Computed values

* monoclinic BeSe3Si (space group Cc): r2SCAN meta-GGA volumetric mass density 4.14 g cm⁻³, signed distance to the hull of all other phases (positive above) 102 meV per atom, cohesion energy 3.80 eV atom⁻¹
* α-AlH6Li3, p-type carriers: r2SCAN+SOC thermopower at 900 K for a doping level of 1e+18 cm⁻³ 791 μV K⁻¹, thermopower at 900 K for a doping level of 1e+19 cm⁻³ 592 μV K⁻¹, thermopower at 900 K for a doping level of 1e+20 cm⁻³ 394 μV K⁻¹, thermopower at 900 K for a doping level of 1e+21 cm⁻³ 200 μV K⁻¹
* LaYAs2Te2 (space group Pmc21), 1 + 1 superlattice: PET-MAD-S 1.6 (machine-learned potential) volume per atom 27.6 Å3/atom
* tetragonal palladium zinc arsenide (Pd5ZnAs) (space group P4/mmm): r2SCAN meta-GGA (remark: metallic, and in good metals electrons carry most of the heat) B/G ratio 2.87, longitudinal acoustic velocity 4.81 km s⁻¹, transverse sound velocity 2.35 km s⁻¹, mean sound speed 2.64 km s⁻¹, T_Debye 316 K, minimum lattice thermal conductivity 0.86 W/(m K)
* orthorhombic intermetallic BaY5Ag6 (space group Cmmm): r2SCAN meta-GGA formation energy -0.25 eV atom⁻¹
* P-3m1 SnS2(0001) on R3m InSe(0001): r2SCAN+rVV10 ideal work of separation 0.219 J m-2, shortest film–substrate distance 3.54 angstrom, dipole-induced potential shift at the interface -0.0300 eV
* trigonal CsRbSeTe (space group P3m1): r2SCAN+rVV10 electron density-of-states effective mass 0.63 m_e, conduction-band effective DOS at 300 K 1.3e+19 per cm³, energy offset of the second conduction band from the first 2.44 eV, hole effective mass m_p* 2.1 m_e, hole density-of-states effective mass 6.0 m_e, effective DOS N_v (T = 300 K) 3.7e+20 per cm³
* monoclinic As2CuO8Pb2 (space group C2/m): r2SCAN meta-GGA ΔE_hull 13 meV per atom, cohesion energy 4.24 eV atom⁻¹, volumetric mass density 6.10 g cm⁻³, ΔH_f (incl. SOC) -1.263 eV atom⁻¹
* orthorhombic ordered BaSn0.5Ge0.5 (space group Amm2): r2SCAN meta-GGA worst-axis ρ_0λ 241 ×10⁻¹⁶ Ω m²
* tetragonal cesium sodium mercury sulfide (CsNaHgS2) (space group I-4m2): vdW-DF-C09 volume per atom 26.5 Å3/atom
* monoclinic intermetallic YMg9Au3 (space group C2/m): r2SCAN meta-GGA Y 4d partial density of states at the Fermi level per eV per Y atom 1.79, Au 5d partial density of states at the Fermi level per eV per Au atom 0.077
* orthorhombic intermetallic Zr6NbZn (space group Fmmm): r2SCAN meta-GGA Zr 4d partial density of states at the Fermi level per eV per Zr atom 1.00, Nb 4d partial density of states at the Fermi level per eV per Nb atom 1.16, Zn 3d partial density of states at the Fermi level per eV per Zn atom 0.014
* monoclinic AtBiS (space group P21/m), neutral Cu interstitial, 24-atom supercell: r2SCAN+D3(BJ) calculated largest gap near E_F 1.247 eV, calculated gap between the highest occupied and lowest unoccupied levels 0.000 eV
* CsNa2P (space group Pmmn): r2SCAN0 volume per atom 31.6 Å3/atom
* monoclinic cadmium beryllium selenide (CdBe5Se6) (space group Cm): HSE06 hybrid DFT magnetization M 0.00 μB per atom
* cubic GeMg2O4 (space group Fd-3m), uniaxial [001] strain of -3%: HSE06 hybrid DFT lowest ω_opt(Γ) (< 0 if imaginary) 198.2 cm⁻¹